Ba3In4O9 in R3 / PBEsol / volume of the conventional unit cell (hexagonal axes, Z = 3) 734.0 Å³ / volume per atom 15.29 Å³
Na$_4$SnPb$_3$Br$_{12}$ in I4/m / HSE06 / volume of the conventional unit cell (40 atoms) 1487 Å³ / volume per atom 37.17 Å³